{"formula": "NaWO2N", "sg": "P4mm", "xc": "r2SCAN", "density [g/cm³]": 6.69, "cohesive energy [eV/atom]": 5.60}
{"formula": "EuAlH5", "sg": "P21", "xc": "r2SCAN", "density [g/cm³]": 4.40, "energy above competing phases [meV/atom]": 5, "cohesive energy [eV/atom]": 2.89}
{"formula": "rutile PdO2", "experiment": "density 7.44 g/cm³ (rutile, powder, pycnometric)", "xc": "r2SCAN", "density [g/cm³]": 7.16, "energy above competing phases [meV/atom]": 47, "cohesive energy [eV/atom]": 3.66, "states at Fermi level [per eV per atom]": 0.64}
{"formula": "cesium lithium silver telluride Cs2LiAgTe4", "sg": "I-4m2", "xc": "r2SCAN", "density [g/cm³]": 5.12, "energy above competing phases [meV/atom]": 43, "cohesive energy [eV/atom]": 2.65, "states at Fermi level [per eV per atom]": 0.44}
{"formula": "SiB2O5", "sg": "P-42_1m", "xc": "PBEsol", "density [g/cm³]": 1.58}
{"formula": "cesium silver vanadium oxide Cs2AgV2O7", "sg": "Imm2", "xc": "r2SCAN", "density [g/cm³]": 3.23, "cohesive energy [eV/atom]": 4.88}
{"formula": "cesium potassium bromide CsKBr2", "sg": "P4/mmm", "xc": "PBEsol", "density [g/cm³]": 3.283, "mean distance to the nearest neighbour [Å]": 3.474, "mean distance from K to its 6 nearest neighbours [Å]": 3.475, "mean distance from Cs to its 6 nearest neighbours [Å]": 3.475}
{"formula": "PbFCl-type LaSF", "experiment": "density 5.54 g/cm³ (tetragonal PbFCl type, 298 K, directly measured, not X-ray)", "xc": "r²SCAN+D4", "density [g/cm³]": 5.55, "energy above competing phases [meV/atom]": -46}
{"formula": "zinc palladium oxide Zn2PdO4", "sg": "Imma", "xc": "r2SCAN", "density [g/cm³]": 6.50, "cohesive energy [eV/atom]": 3.79}
{"formula": "sodium palladium arsenide Na3Pd4As4", "sg": "Pmmm", "xc": "r2SCAN", "density [g/cm³]": 6.08, "energy above competing phases [meV/atom]": 65, "cohesive energy [eV/atom]": 3.29, "states at Fermi level [per eV per atom]": 0.61}
{"formula": "sodium gallium oxide NaGaO2", "sg": "R-3m", "experiment": "NaGaO2 (β-NaFeO2 type, Pna21): density 3.91 g/cm³", "xc": "r2SCAN", "density [g/cm³]": 5.08, "energy above competing phases [meV/atom]": 16, "cohesive energy [eV/atom]": 4.44}
{"formula": "thallium mercury tin telluride Tl2HgSnTe4", "sg": "I-42m", "xc": "r²SCAN+rVV10", "density [g/cm³]": 7.90, "energy above competing phases [meV/atom]": -17, "cohesive energy [eV/atom]": 2.66}
{"formula": "vanadium oxide V2O5", "sg": "C2/m", "experiment": "V2O5 (Pmmn): cohesive energy 5.56 eV per atom; V2O5 (rhombic, Pmmn): density 3.357 g/cm³ (291 K)", "xc": "r²SCAN+rVV10", "density [g/cm³]": 3.50, "energy above competing phases [meV/atom]": 15, "cohesive energy [eV/atom]": 5.94}
{"formula": "lithium thallium titanium selenide Li3TlTiSe4", "sg": "R3m", "xc": "r2SCAN", "density [g/cm³]": 4.02, "energy above competing phases [meV/atom]": 21, "cohesive energy [eV/atom]": 3.62}
{"formula": "LiBF4", "sg": "I4_1/amd", "experiment": "LiBF4 (P3121): density 1.967 g/cm³", "xc": "r2SCAN", "density [g/cm³]": 2.73, "energy above competing phases [meV/atom]": 31, "cohesive energy [eV/atom]": 5.02}
{"formula": "rubidium cobalt oxide RbCoO2", "sg": "Pbca", "experiment": "density 4.46 g/cm³ (orthorhombic, powder, directly measured, not X-ray density)", "xc": "r²SCAN+U", "density [g/cm³]": 4.50, "energy above competing phases [meV/atom]": -5}
{"formula": "KUO2(BO3)", "sg": "P1", "case": "spin polarisation off", "xc": "r²SCAN+rVV10", "density [g/cm³]": 5.02, "cohesive energy [eV/atom]": 6.35}
{"formula": "Ba2MnPoO6", "sg": "Fm-3m", "xc": "r²SCAN+U", "density [g/cm³]": 7.43, "energy above competing phases [meV/atom]": 26}
{"formula": "Na2CdSn", "sg": "P63/mmc", "xc": "r2SCAN", "density [g/cm³]": 4.23, "energy above competing phases [meV/atom]": -58, "cohesive energy [eV/atom]": 1.90, "states at Fermi level [per eV per atom]": 0.06}
{"formula": "Li2BC5", "sg": "Cmcm", "xc": "PBE", "density [g/cm³]": 2.25, "energy above competing phases [meV/atom]": 31, "cohesive energy [eV/atom]": 6.21, "states at Fermi level [per eV per atom]": 0.13}
{"formula": "sodium lithium chloride NaLi2Cl3", "sg": "P2_1/c", "xc": "PBEsol", "density [g/cm³]": 1.80}
{"formula": "lithium hafnium selenide LiHfSe2", "sg": "P-3m1", "xc": "r²SCAN+rVV10", "density [g/cm³]": 7.32, "energy above competing phases [meV/atom]": 14, "cohesive energy [eV/atom]": 4.90, "states at Fermi level [per eV per atom]": 0.34}
{"formula": "Th-In compound Th2In", "sg": "I4/mcm", "xc": "r2SCAN", "density [g/cm³]": 10.39, "energy above competing phases [meV/atom]": 8, "cohesive energy [eV/atom]": 5.04, "states at Fermi level [per eV per atom]": 0.81}
{"formula": "Fe(OH)Cl2·H2O", "sg": "P2_1", "xc": "r²SCAN+rVV10", "density [g/cm³]": 2.53, "energy above competing phases [meV/atom]": 16, "cohesive energy [eV/atom]": 3.69}